Calculated properties

According to r2SCAN, C on Al's site next to a vacancy of Al in alpha-Al2O3 (R-3c) (remark: the host may rearrange around v_Al(+1); v_Al can rearrange into a lower defect) has a binding energy of the complex for ($\mathrm{C_{Al}}$-$\mathrm{Va_{Al}}$)[2+] from $\mathrm{C_{Al}}$[+] + $\mathrm{Va_{Al}}$[+] (energy cost of separating the pair) of 1.47 eV.
At the HSE06 level, the hydrogen–vacancy complex ($\mathrm{H_{i}}$–$\mathrm{Va_{Ga}}$) in indium gallium zinc oxide (InGaZnO$_4$) (P2/m) (alloy in an ordered configuration) (remark: v_Ga can rearrange into a lower defect) shows a binding energy of the complex for ($\mathrm{Va_{Ga}}$-$\mathrm{H_{i}}$)[2-] from $\mathrm{Va_{Ga}}$[3-] + $\mathrm{H_{i}}$[+] (energy cost of separating the pair) of 2.71 eV.
At the HSE06 level, the nitrogen–sulfur complex ($\mathrm{N_{i}}$–$\mathrm{S_{N}}$) in wurtzite gallium mononitride (remark: the host may rearrange around S_N–N_i(+2)) shows a binding energy of the complex for ($\mathrm{S_{N}}$-$\mathrm{N_{i}}$)[2+] from $\mathrm{S_{N}}$[+] + $\mathrm{N_{i}}$[+] (energy cost of separating the pair) of -2.17 eV.
At the HSE06 level, the nitrogen–vacancy pair ($\mathrm{Va_{Ge}}$–$\mathrm{N_{Ge}}$) in diamond-cubic germanium (Fd$\bar{3}$m) shows a binding energy of the complex for p-type limit, E$_F$ = E$_v$ (energy cost of separating the pair) of 1.54 eV, a binding energy of the complex for E$_F$ = E$_v$ + E$_g$/2 (energy cost of separating the pair) of 1.82 eV, a binding energy of the complex for n-type limit, E$_F$ = E$_c$ (energy cost of separating the pair) of 1.33 eV and a binding energy of the complex for neutral pair from neutral constituents (energy cost of separating the pair) of 1.85 eV.
According to HSE06, the nitrogen–aluminum complex ($\mathrm{N_{O}}$–$\mathrm{Al_{Sn}}$) in tetragonal rutile tin(IV) oxide (remark: N_O(+5) can rearrange into a lower defect; N_O(+5) may not be converged; the host may rearrange around N_O(+5)) has a binding energy of the complex for p-type limit, E$_F$ = E$_v$ (energy cost of separating the pair) of 3.90 eV.
At the r2SCAN level, Y on Hf's site next to interstitial F in monoclinic HfO2 (P21/c) (remark: the host may rearrange around Y_Hf–F_i(-1); Y_Hf–F_i can rearrange into a lower defect; the host may rearrange around F_i(0); F_i can rearrange into a lower defect) shows a binding energy of the complex for ($\mathrm{Y_{Hf}}$-$\mathrm{F_{i}}$)[-] from $\mathrm{Y_{Hf}}$[-] + $\mathrm{F_{i}}$[0] (energy cost of separating the pair) of 0.58 eV.
At the HSE06 level, the gallium–calcium complex ($\mathrm{Ga_{Al}}$–$\mathrm{Ca_{Al}}$) in wurtzite aluminium nitride (P6$_3$mc) shows a binding energy of the complex for ($\mathrm{Ca_{Al}}$-$\mathrm{Ga_{Al}}$)[+] from $\mathrm{Ca_{Al}}$[+] + $\mathrm{Ga_{Al}}$[0] (energy cost of separating the pair) of 0.02 eV, a binding energy of the complex for ($\mathrm{Ca_{Al}}$-$\mathrm{Ga_{Al}}$)[0] from $\mathrm{Ca_{Al}}$[0] + $\mathrm{Ga_{Al}}$[0] (energy cost of separating the pair) of 0.01 eV and a binding energy of the complex for ($\mathrm{Ca_{Al}}$-$\mathrm{Ga_{Al}}$)[-] from $\mathrm{Ca_{Al}}$[-] + $\mathrm{Ga_{Al}}$[0] (energy cost of separating the pair) of -0.04 eV.
According to HSE06, the gallium–boron complex ($\mathrm{Ga_{Mg}}$–$\mathrm{B_{Mg}}$) in magnesium monoxide (MgO) (Fm$\bar{3}$m) (remark: B_Mg–Ga_Mg(-3) has rearranged away from the named sites; the host may rearrange around B_Mg–Ga_Mg(-3); some electrons of B_Mg–Ga_Mg(-3) may be the host's own; some electrons of B_Mg(-2) may be the host's own) has a binding energy of the complex for ($\mathrm{B_{Mg}}$-$\mathrm{Ga_{Mg}}$)[3-] from $\mathrm{B_{Mg}}$[2-] + $\mathrm{Ga_{Mg}}$[-] (energy cost of separating the pair) of 1.59 eV.
According to PBE0, a scandium–oxygen divacancy ($\mathrm{Va_{Sc}}$–$\mathrm{Va_{O}}$) in C-type scandium sesquioxide (remark: the host may rearrange around v_O–v_Sc(+2)) has a binding energy of the complex for ($\mathrm{Va_{O}}$-$\mathrm{Va_{Sc}}$)[2+] from $\mathrm{Va_{O}}$[2+] + $\mathrm{Va_{Sc}}$[0] (energy cost of separating the pair) of 1.41 eV.
At the HSE06 level, an oxygen divacancy ($\mathrm{Va_{O}}$–$\mathrm{Va_{O}}$) in tetragonal germanium(IV) oxide (remark: v_O–v_O(+4) may not be converged) shows a binding energy of the complex for p-type limit, E$_F$ = E$_v$ (energy cost of separating the pair) of -0.57 eV.
According to r2SCAN, the strontium–strontium complex ($\mathrm{Sr_{Hf}}$–$\mathrm{Sr_{Hf}}$) in ordered Hf$_{0.5}$Zr$_{0.5}$O$_2$ (Pc) (alloy in an ordered configuration) has a binding energy of the complex for ($\mathrm{Sr_{Hf}}$-$\mathrm{Sr_{Hf}}$)[2-] from $\mathrm{Sr_{Hf}}$[2-] + $\mathrm{Sr_{Hf}}$[0] (energy cost of separating the pair) of 0.28 eV.
At the PBE0 level, the fluorine–beryllium complex ($\mathrm{F_{O}}$–$\mathrm{Be_{Ga}}$) in monoclinic gallium sesquioxide shows a binding energy of the complex for ($\mathrm{Be_{Ga}}$-$\mathrm{F_{O}}$)[+] from $\mathrm{Be_{Ga}}$[0] + $\mathrm{F_{O}}$[+] (energy cost of separating the pair) of 0.39 eV and a binding energy of the complex for ($\mathrm{Be_{Ga}}$-$\mathrm{F_{O}}$)[0] from $\mathrm{Be_{Ga}}$[-] + $\mathrm{F_{O}}$[+] (energy cost of separating the pair) of 1.13 eV.
At the HSE06 level, the hafnium–hafnium complex ($\mathrm{Hf_{Si}}$–$\mathrm{Hf_{Si}}$) in β-trisilicon tetranitride shows a binding energy of the complex for ($\mathrm{Hf_{Si}}$-$\mathrm{Hf_{Si}}$)[0] from $\mathrm{Hf_{Si}}$[0] + $\mathrm{Hf_{Si}}$[0] (energy cost of separating the pair) of 0.00 eV, a binding energy of the complex for ($\mathrm{Hf_{Si}}$-$\mathrm{Hf_{Si}}$)[-] from $\mathrm{Hf_{Si}}$[-] + $\mathrm{Hf_{Si}}$[0] (energy cost of separating the pair) of 0.60 eV and a binding energy of the complex for ($\mathrm{Hf_{Si}}$-$\mathrm{Hf_{Si}}$)[2-] from $\mathrm{Hf_{Si}}$[-] + $\mathrm{Hf_{Si}}$[-] (energy cost of separating the pair) of 0.52 eV.
At the HSE06 level, C on As's site next to C on As's site in cubic BAs (F-43m) shows a binding energy of the complex for p-type limit, E$_F$ = E$_v$ (energy cost of separating the pair) of 0.03 eV, a binding energy of the complex for E$_F$ = E$_v$ + E$_g$/2 (energy cost of separating the pair) of -0.73 eV, a binding energy of the complex for n-type limit, E$_F$ = E$_c$ (energy cost of separating the pair) of -0.73 eV and a binding energy of the complex for neutral pair from neutral constituents (energy cost of separating the pair) of 0.03 eV.
According to PBE0, the magnesium–carbon complex ($\mathrm{Mg_{In}}$–$\mathrm{C_{O}}$) in cubic diindium trioxide (remark: C_O–Mg_In(+3) has rearranged away from the named sites; the host may rearrange around C_O(+4)) has a binding energy of the complex for ($\mathrm{C_{O}}$-$\mathrm{Mg_{In}}$)[3+] from $\mathrm{C_{O}}$[4+] + $\mathrm{Mg_{In}}$[-] (energy cost of separating the pair) of 2.26 eV.
At the HSE06 level, the zinc–carbon complex ($\mathrm{Zn_{In}}$–$\mathrm{C_{P}}$) in zinc blende indium monophosphide shows a binding energy of the complex for E$_F$ = E$_v$ + E$_g$/2 (energy cost of separating the pair) of -0.56 eV, a binding energy of the complex for n-type limit, E$_F$ = E$_c$ (energy cost of separating the pair) of -0.56 eV and a binding energy of the complex for neutral pair from neutral constituents (energy cost of separating the pair) of -0.12 eV.
According to PBE0, Be on B's site next to Mg on B's site in h-BN (P63/mmc) (remark: Be_B–Mg_B(-2) has rearranged away from the named sites) has a binding energy of the complex for ($\mathrm{Be_{B}}$-$\mathrm{Mg_{B}}$)[2-] from $\mathrm{Be_{B}}$[-] + $\mathrm{Mg_{B}}$[-] (energy cost of separating the pair) of 0.04 eV.
According to PBE0, the scandium–aluminum complex ($\mathrm{Sc_{Zr}}$–$\mathrm{Al_{Zr}}$) in monoclinic zirconium(IV) oxide (remark: the host may rearrange around Al_Zr–Sc_Zr(0)) has a binding energy of the complex for ($\mathrm{Al_{Zr}}$-$\mathrm{Sc_{Zr}}$)[0] from $\mathrm{Al_{Zr}}$[0] + $\mathrm{Sc_{Zr}}$[0] (energy cost of separating the pair) of 1.12 eV.
According to HSE06, the copper–carbon complex ($\mathrm{Cu_{i}}$–$\mathrm{C_{O}}$) in quartz (silicon(IV) oxide) (P3$_2$21) has a binding energy of the complex for ($\mathrm{C_{O}}$-$\mathrm{Cu_{i}}$)[2+] from $\mathrm{C_{O}}$[+] + $\mathrm{Cu_{i}}$[+] (energy cost of separating the pair) of 0.27 eV, a binding energy of the complex for ($\mathrm{C_{O}}$-$\mathrm{Cu_{i}}$)[+] from $\mathrm{C_{O}}$[0] + $\mathrm{Cu_{i}}$[+] (energy cost of separating the pair) of 1.00 eV, a binding energy of the complex for ($\mathrm{C_{O}}$-$\mathrm{Cu_{i}}$)[0] from $\mathrm{C_{O}}$[-] + $\mathrm{Cu_{i}}$[+] (energy cost of separating the pair) of 2.98 eV and a binding energy of the complex for ($\mathrm{C_{O}}$-$\mathrm{Cu_{i}}$)[-] from $\mathrm{C_{O}}$[2-] + $\mathrm{Cu_{i}}$[+] (energy cost of separating the pair) of 3.39 eV.
According to HSE06, N on O's site next to Zr on La's site in hexagonal La2O3 (P-3m1) (remark: a level of Zr_La(0) may be missing) has a binding energy of the complex for neutral pair from neutral constituents (energy cost of separating the pair) of 3.00 eV.
At the HSE06 level, a zinc divacancy ($\mathrm{Va_{Zn}}$–$\mathrm{Va_{Zn}}$) in wurtzite zinc monoxide (remark: the host may rearrange around v_Zn–v_Zn(-1)) shows a binding energy of the complex for E$_F$ = E$_v$ + E$_g$/2 (energy cost of separating the pair) of 0.55 eV.
At the HSE06 level, the fluorine–vacancy complex ($\mathrm{F_{i}}$–$\mathrm{Va_{Si}}$) in zinc blende Si$_{0.5}$Ge$_{0.5}$ (alloy in an ordered configuration) (remark: v_Si–F_i(-2) can rearrange into a lower defect; F_i can rearrange into a lower defect) shows a binding energy of the complex for ($\mathrm{Va_{Si}}$-$\mathrm{F_{i}}$)[2-] from $\mathrm{Va_{Si}}$[-] + $\mathrm{F_{i}}$[-] (energy cost of separating the pair) of 0.80 eV.
At the HSE06 level, the oxygen–nitrogen complex ($\mathrm{O_{S}}$–$\mathrm{N_{S}}$) in 2H-tungsten(IV) sulfide (P6$_3$/mmc) shows a binding energy of the complex for ($\mathrm{N_{S}}$-$\mathrm{O_{S}}$)[-] from $\mathrm{N_{S}}$[-] + $\mathrm{O_{S}}$[0] (energy cost of separating the pair) of 0.12 eV.
At the HSE06 level, Zn on Cu's site next to interstitial H in Cu2O (Pn-3m) (remark: the host may rearrange around H_i(-1)) shows a binding energy of the complex for ($\mathrm{Zn_{Cu}}$-$\mathrm{H_{i}}$)[-] from $\mathrm{Zn_{Cu}}$[0] + $\mathrm{H_{i}}$[-] (energy cost of separating the pair) of 0.63 eV.